First-principles data

According to r²SCAN+rVV10, MgHfO3 (#161) has a conventional cell volume (hexagonal axes) of 336.9 Å³, a number of formula units Z of 6 and a volume per atom of 11.23 Å³.